DFT results

- V2Rh9Ir (P4/mmm): DFT (r2SCAN) unit cell volume 163.0 Å³, number of atoms in the cell 12
- Zr2AgAuZn2 (Amm2): DFT (PBEsol) unit cell volume 206.1 Å³, number of formula units Z 2